DFT results

According to r2SCAN, NdMn6Ge6 in P6/mmm has a shear modulus of 86 GPa and a modulus of elasticity in tension of 207 GPa.

At the r2SCAN level, V7B4C4 in Immm, orthorhombic shows a shear modulus of 223 GPa, a modulus of elasticity in tension of 535 GPa, a lateral contraction ratio ν of 0.20, a volumetric mass density of 5.67 g/cm^3, a bulk modulus −V(∂P/∂V) of 299 GPa and a universal anisotropy index A^U of 0.09.

As measured, Sc2(SeO4)3 (P21/c) has a density of 3.37 g/cm³ (monoclinic, X-ray density). According to r2SCAN, Sc2(SeO4)3 in P21/c, monoclinic has a shear modulus of 28.1 GPa, a modulus of elasticity in tension of 66.3 GPa, a lateral contraction ratio ν of 0.18, a volumetric mass density of 3.36 g/cm^3, a bulk modulus −V(∂P/∂V) of 32.1 GPa and a universal anisotropy index A^U of 0.62.

According to r2SCAN+rVV10, CsAuTe3 in C2/c, monoclinic has a shear modulus of 7.3 GPa, a modulus of elasticity in tension of 19.3 GPa, a lateral contraction ratio ν of 0.32, a volumetric mass density of 6.31 g/cm^3, a bulk modulus −V(∂P/∂V) of 17.3 GPa and a universal anisotropy index A^U of 2.8.

According to r2SCAN+rVV10, CaMn8S16 in P-3m1 has a shear modulus of 28.1 GPa, a modulus of elasticity in tension of 69.8 GPa, a lateral contraction ratio ν of 0.24, a volumetric mass density of 3.42 g/cm^3, a bulk modulus −V(∂P/∂V) of 40.1 GPa and a universal anisotropy index A^U of 1.8.

At the r2SCAN level, La2YCu in P4mm shows a shear modulus of 23.6 GPa, a modulus of elasticity in tension of 58.9 GPa, a lateral contraction ratio ν of 0.25, a volumetric mass density of 6.10 g/cm^3, a bulk modulus −V(∂P/∂V) of 39.1 GPa and a universal anisotropy index A^U of 0.19.

According to r2SCAN, Sr2ZnAl in Amm2 has a shear modulus of 16.6 GPa, a modulus of elasticity in tension of 41.7 GPa, a lateral contraction ratio ν of 0.26, a volumetric mass density of 3.43 g/cm^3, a bulk modulus −V(∂P/∂V) of 28.7 GPa and a universal anisotropy index A^U of 1.0.

According to r2SCAN, Pb2TiOF6 in C2/m, monoclinic has a shear modulus of 22 GPa and a modulus of elasticity in tension of 57 GPa.